Simulation summary

r²SCAN predicts that Sr6PdZn5 (space group Cmmm) has a permittivity at 633 nm (ε1) of -3.8 and a permittivity at 633 nm (ε2) of 7.4.